Computed values

[r2SCAN] AgInTeSe (Cc): Fröhlich polaron binding energy E_p (hole) = 7 meV, electron polaron binding energy (Fröhlich model) = 3 meV